When tetragonal Yb4Sb2O (I4/mmm) (cell parameters taken from Eu4Sb2O) is calculated with DFT-PBEsol (remark: 4f levels left out), the electronic DOS in a window of about ±0.2 eV centered on the Fermi energy is 2.814 states/eV per atom.
When tetragonal BaSc2O2 (I4/mmm) is calculated with r²SCAN-L, the electronic DOS in a window of about ±0.2 eV centered on the Fermi energy is 0.432 states/eV per atom.
We ran DFT-PBEsol on tetragonal PuPd2Si2 (I4/mmm) (remark: not the ground state) and found that its electronic DOS in a window of about ±0.2 eV centered on the Fermi energy is 1.915 states/eV per atom, its spin polarization around the Fermi energy is 63.60 % and its largest local magnetic moment (spin contribution) is 4.962 Bohr magnetons.
We ran r²SCAN-L on orthorhombic HfNi (Cmcm) (cell parameters taken from HfPd) and found that its electronic DOS in a window of about ±0.2 eV centered on the Fermi energy is 0.711 states/eV per atom and its mean carrier speed at the Fermi energy is 2.984 10⁵ m/s.